Task: estimate the r²SCAN+U result for double perovskite Ca₂CrReO₆.
Answer: density 6.13 g/cc, ΔE vs. competing phases -5 meV atom⁻¹ and D(EF) 0.13 per eV per atom

Task: estimate the r²SCAN result for trigonal CoCu₂ (space group P3̄m1).
Answer: density 9.19 g/cc, ΔE vs. competing phases 48 meV atom⁻¹, E_coh per atom 4.12 eV/atom and D(EF) 0.41 per eV per atom

Task: estimate the r²SCAN+rVV10 result for monoclinic TlScAlF₇ (space group Pm).
Answer: density 4.95 g/cc, ΔE vs. competing phases 22 meV atom⁻¹ and E_coh per atom 5.32 eV/atom

Task: estimate the r²SCAN+U result for HgMn3O6 (space group C2/m).
Answer: density 6.34 g/cc, ΔE vs. competing phases 7 meV atom⁻¹ and D(EF) 0.25 per eV per atom

Task: estimate the PBEsol result for tetragonal TaPt₂Al (space group P4/mmm).
Answer: density 16.49 g/cc, average nearest-neighbor distance 2.683 Å, unit-cell parameter a 2.865 Å, unit-cell edge length c 7.336 Å and average distance from the Pt site to its 14 nearest neighbors 2.906 Å

Task: estimate the r²SCAN+U result for triclinic Na₅Mn₄O₁₀ (space group P1).
Answer: density 4.12 g/cc

Task: estimate the r²SCAN result for tetragonal MgZrGa₂ (space group P4/mmm).
Answer: density 5.93 g/cc, E_coh per atom 3.75 eV/atom and D(EF) 0.274 per eV per atom

Task: estimate the r²SCAN result for tetragonal DyLuS₂ (space group P4/mmm).
Answer: density 8.27 g/cc, ΔE vs. competing phases 11 meV atom⁻¹ and D(EF) 0.40 per eV per atom

Task: estimate the r²SCAN result for tetragonal sodium hexafluoroarsenate (space group I4/m).
Answer: density 2.86 g/cc, ΔE vs. competing phases 7 meV atom⁻¹ and E_coh per atom 3.73 eV/atom

Task: estimate the PBEsol result for monoclinic BaB₂C₅ (space group C2).
Answer: density 3.46 g/cc

Q: What does PBE give for ScNiAl (space group Cmcm)?
A: The density is 4.62 g/cc, the ΔE vs. competing phases is 20 meV atom⁻¹, the E_coh per atom is 4.72 eV/atom and the D(EF) is 0.61 per eV per atom.

Q: What does r²SCAN give for tetragonal Eu₂Cu₄As₅ (space group I4/mmm)?
A: The density is 7.49 g/cc, the ΔE vs. competing phases is 24 meV atom⁻¹, the E_coh per atom is 3.69 eV/atom and the D(EF) is 0.57 per eV per atom.

Task: estimate the r²SCAN result for GdPd2Au2 (space group C2/m).
Answer: density 13.82 g/cc, E_coh per atom 4.44 eV/atom and D(EF) 0.42 per eV per atom

Task: estimate the r²SCAN result for orthorhombic CeRe₂SiC (space group Cmcm).
Answer: density 11.49 g/cc, ΔE vs. competing phases -50 meV atom⁻¹, E_coh per atom 6.78 eV/atom and D(EF) 0.61 per eV per atom

Task: estimate the r²SCAN result for orthorhombic La₂HfSe₅ (space group Pnma).
Answer: density 7.06 g/cc, ΔE vs. competing phases -4 meV atom⁻¹ and E_coh per atom 5.41 eV/atom

Q: What does r²SCAN give for orthorhombic CaCdZn (space group Pnma)?
A: The density is 5.16 g/cc, the ΔE vs. competing phases is 16 meV atom⁻¹, the E_coh per atom is 1.87 eV/atom and the D(EF) is 0.48 per eV per atom.